[r2SCAN] YSi2 (yttrium disilicide) in C2/m: C44 = 53.3 GPa, C55 = 63.0 GPa, C66 = 80.5 GPa, C15 = -12.4 GPa, C25 = 5.1 GPa, C35 = -18.8 GPa
[r2SCAN] Sr3La4O9 in Cc: C46 = -0.4 GPa
[r2SCAN] Ba3(PSe4)(PO4) in P-1: C45 = -0.8 GPa, C46 = -1.1 GPa, C56 = -1.5 GPa
[r2SCAN] Zr3Ni6Al2 in Im-3m: C11 = 237 GPa, C12 = 118 GPa, C44 = 101 GPa
[r2SCAN] ZrCuP2 in P4/nmm: C11 = 242 GPa, C12 = 84.7 GPa, C13 = 97.5 GPa, C33 = 223 GPa, C44 = 63.2 GPa, C66 = 77.2 GPa
[r2SCAN] HfSn(PO4)2 in C2/m: C44 = 48.4 GPa, C55 = 36.3 GPa, C66 = 41.6 GPa, C15 = 24.8 GPa, C25 = 28.6 GPa, C35 = 17.8 GPa
[r2SCAN] clinopyroxene ZnSiO3 in C2/c: C44 = 67.9 GPa, C55 = 51.1 GPa, C66 = 48.9 GPa, C15 = 31.4 GPa, C25 = 26.3 GPa, C35 = 22.2 GPa
[r2SCAN+U] FeAlO3 in Pna21: C11 = 337 GPa, C12 = 145 GPa, C13 = 131 GPa, C22 = 319 GPa, C23 = 144 GPa, C33 = 309 GPa
[r2SCAN+rVV10] POCl3 in Pnma: C11 = 17.5 GPa, C12 = 4.8 GPa, C13 = 7.8 GPa, C22 = 19.4 GPa, C23 = 9.0 GPa, C33 = 16.1 GPa
[r2SCAN] V5Si3N in P6_3/mcm: C11 = 413 GPa, C12 = 131 GPa, C13 = 126 GPa, C33 = 352 GPa, C44 = 148 GPa
[r2SCAN+rVV10] C17H11NO in P-1: C24 = 0.2 GPa, C25 = 1.2 GPa, C26 = -6.6 GPa, C34 = -1.7 GPa, C35 = 3.4 GPa, C36 = -1.9 GPa
[r2SCAN+rVV10] BaHfSe3 in P-1: C11 = 109 GPa, C12 = 17.4 GPa, C13 = 24.7 GPa, C22 = 70.7 GPa, C23 = 19.6 GPa, C33 = 61.3 GPa